First-principles data

Formula; Symmetry; Case; Theory; Remark; Result; experimental value
rhombohedral Sr3As; R-3m, #166; -; r2SCAN+rVV10; -; "absorption of a small sphere in water (400 to 700 nm) 27 μm²/μm³; absorption of a small sphere in water (700 to 1350 nm) 17 μm²/μm³"; -
orthorhombic ordered Hg0.5Zn0.5Se; Pmc21, #26; -; HSE; -; volume 26 Å³ per atom; -
15R-zinc sulphide; -; -; r²SCAN; -; "electron density of states mass 0.20 m_e; effective density of conduction states at 300 K 2.3e+18 per cm³; distance to the next conduction band 0.86 eV; hole mass 1.1 m_e; hole density of states mass 1.7 m_e; effective density of valence states at 300 K 5.7e+19 per cm³"; ZnS (phase not stated): hole mass = 0.59 m_e
orthorhombic In2Al3As3P2; Imm2, #44; -; TASK; -; calculated band gap 2.2 eV; -
ZnGeAsP; Cc; Ge on Zn's site; HSE; further charges may be stable; "transition level above valence band (+2/+1) 1.04 eV; transition level below conduction band (+2/+1) 0.56 eV; transition level above valence band (+1/0) 1.25 eV; transition level below conduction band (+1/0) 0.36 eV"; -
monoclinic LaGa2Br5; C2/c, #15; -; r2SCAN+rVV10; -; distance to the next valence band 0.00 eV; -
monoclinic Sr2CoRhO6; C2/m, #12; -; r2SCAN+U; may be too low, without LO-TO splitting; highest phonon frequency 711 cm-1; -
monoclinic HgCdO2(010) on top of triclinic In4Sn3O12(01-1); -; -; r2SCAN+rVV10 with HSE06 band edges; -; "valence offset (film less substrate) 1.20 eV; conduction offset (film less substrate) 0.269 eV"; -
cubic K2Te(110) grown on cubic Ge(100), lattice match 4; -; -; r2SCAN+rVV10; -; "work of separation 0.686 J/m²; shortest distance across 2.65 Å; interface dipole -1.62 eV"; -
hexagonal Ta3AlB8; P6/mmm, #191; -; r²SCAN; -; energy of formation -0.5 eV per atom; -
cubic SrEuAuBi; F-43m, #216; -; r2SCAN+rVV10; -; "magnetisation 0.68 T; spin polarisation at Fermi level 100 %"; -
monoclinic BaSrB2O5; P21/c, #14; -; r²SCAN; -; "hole mass (at 16° from the normal to the ab plane) 8.3 m_e; hole mass (along b) 9.9 m_e; hole mass (at 16° from a) 22 m_e"; -
monoclinic C7H6N4Zn; C2/c, #15; missing hydrogen atom (v_H), 8f (0.01, 0.24, 0.88), at equilibrium with the competing phases the host would decompose into; r2SCAN+rVV10 with HSE06 band edges; -; formation energy with Fermi level in mid gap 1.38 eV; -
tetragonal triiron silicide; I4/mmm, #139; -; r²SCAN; -; "absorption of a small sphere in water (400 to 700 nm) 16 μm²/μm³; absorption of a small sphere in water (700 to 1350 nm) 3.7 μm²/μm³"; -
melt-quenched amorphous Zn-In-O (cation ratio Zn:In = 57:43); -; -; r2SCAN+rVV10; a learned potential made the glass; "harmonic heat capacity (500 K) 0.478 J/(g K); harmonic heat capacity (600 K) 0.490 J/(g K)"; -
tetragonal HfMn4Pt15; P4/mmm, #123; -; r2SCAN with spin–orbit coupling; -; "magnetic anisotropy constant -0.46 MJ/m³; magnetic anisotropy energy -0.22 meV per magnetic atom; spin magnetisation 0.72 T"; -